rVV10 predicts that Sc$_{5}$SbSe$_{2}$Te$_{7}$ (P3m1) has a unit-cell volume (15 atoms) of 445.7 Å³. PBE+D3(BJ) gives antimony(III) telluride (R$\bar{3}$m) a cell volume V (hexagonal axes, 15 atoms) of 471.9 Å³. HSE06 predicts that AlLuB$_{2}$O$_{6}$ (R$\bar{3}$) has a unit cell volume (hexagonal axes, Z = 3) of 286.3 Å³. PET-OMat-S (machine-learned potential) gives orthorhombic nickel germanide a unit cell volume of 109.1 Å³ and a number of atoms in the cell of 8. PET-OMat-S (machine-learned potential) predicts that WNb (Pm) has a cell volume of 102.7 Å³ and a number of formula units Z of 3. CHGNet 0.3.0 (machine-learned potential) gives fluorite-type Ga$_{2}$Au a volume of the conventional unit cell of 239.5 Å³, a number of atoms in the cell of 12 and a volume per atom of 19.96 Å³. PET-MAD-S 1.6 (machine-learned potential) predicts that ScAlGaN3 (P3m1) has a volume of the unit cell (6 atoms) of 57.75 Å³. vdW-DF-C09 predicts that scandium monosulfide (P6$_{3}$/mmc) has a cell volume V of 69.94 Å³ and a number of formula units Z of 2.